{"formula": "Co6Ge4NbSi2", "sg": "P-6m2, No. 187", "xc": "AM05", "unit cell volume (13 atoms) [Å³]": 157.8, "volume per atom [Å³]": 12.14}
{"formula": "tin vanadium rhenium sulfide (Sn2VReS8)", "sg": "Imm2, No. 44", "xc": "HSE06+D3(BJ)", "unit cell volume (Z = 2) [Å³]": 444.1}
{"formula": "Mg2AsCl", "sg": "P4/mmm", "xc": "rSCAN", "cell volume V [Å³]": 80.35, "number of formula units Z": 1}
{"formula": "ordered MgAl1.5Ga0.5O4", "sg": "R-3m, No. 166", "xc": "SG4", "cell volume V (hexagonal axes) [Å³]": 408.0, "number of atoms in the cell": 42}
{"formula": "Ce-Ni-Zn compound CeNi4Zn", "sg": "P-6m2, No. 187", "xc": "r2SCAN", "unit-cell volume (6 atoms) [Å³]": 83.88}
{"formula": "Cs4Mo3O32S8V", "sg": "P-3, No. 147", "xc": "r2SCAN+U", "unit-cell volume (48 atoms) [Å³]": 757.9}
{"formula": "tantalum aluminum carbide (Ta2Al3C4)", "sg": "P6_3/mmc, No. 194", "xc": "r2SCAN", "conventional cell volume (18 atoms) [Å³]": 200.5}
{"formula": "In-Pb compound InPb", "sg": "Pm-3m, No. 221", "xc": "PBE", "unit-cell volume (Z = 1) [Å³]": 59.78, "volume per atom [Å³]": 29.89}